## B1 In3 N2 P2 (space group P-4m2, No. 115), biaxial ε∥ = -1.5%, (001) plane
TM results
calculated energy band gap: 0.00 eV

## K3 Se8 U1 Y3 (space group R-3m, No. 166)
r2SCAN+rVV10 results
ΔHf: -1.94 eV per atom

## Br2 Cr1 F1 Tl1 (space group P4/mmm, No. 123)
r2SCAN+U+rVV10 results
position of the reflectivity dip: 520 nm
dip reflectivity R_dip: 11 %

## BaPd2Sb2 (space group P4/nmm), (101) surface
r²SCAN results
E_surf: 0.72 J m-2

## CuPt2S4 (space group P2/m), Cl on S's site, site 2m at 0.25 0 0.76, in the growth that favours it most
r2SCAN with HSE06 band edges results
ΔEf(q = +1) with the Fermi energy at the VBM: 0.38 eV
ΔEf(q = 0) with the Fermi energy at the VBM: 1.23 eV
ΔEf(q = -1) with the Fermi energy at the VBM: 2.31 eV

## KLuAgTe3 (space group P21/m)
r2SCAN+rVV10 results
mean net atomic charge of K from Bader analysis: 0.81 e
mean net atomic charge of Ag from Bader analysis: 0.06 e
mean net atomic charge of Lu from Bader analysis: 1.78 e
mean net atomic charge of Te from Bader analysis: -0.88 e

## C4H5IN4O2 (space group P-1, No. 2)
r2SCAN+rVV10 results
me* (DOS): 5.4 m_e
CB effective density of states at room temperature: 3.1e+20 per cm³
ΔE to next CB: 0.12 eV
hole effective mass: 4.4 m_e
DOS effective mass m*_DOS (holes): 7.1 m_e
effective valence band density of states (300 K): 4.8e+20 per cm³

## Ca1 I3 Tl1 (space group Cmcm, No. 63)
r2SCAN+rVV10 results
energy above the convex hull: 0.0 meV/atom
cohesive energy: 3.19 eV per atom
crystallographic density Dx: 5.33 g/cm3
formation energy per atom including spin-orbit coupling: -1.358 eV per atom